DFT results

LaFeRhGe$_{2}$ [I$\bar{4}$m2], (101) surface, terminated by half a plane of La over Rh | r²SCAN | E$_{vac}$ − E$_{F}$: 2.95 eV